Calculated properties

Q: What does r²SCAN+rVV10 give for ZnIn2TeS3 (space group P2/m, no. 10)?
A: The specific isochoric heat capacity cv at T = 298 K is 0.313 J/g·K.

Q: What does r²SCAN+rVV10 give for tetragonal RbN3(112)/tetragonal Bi2O2Se(103)?
A: The interface separation energy is 0.45 J m⁻², the shortest distance across the interface is 2.51 angstrom and the interfacial dipole energy is -0.77 eV.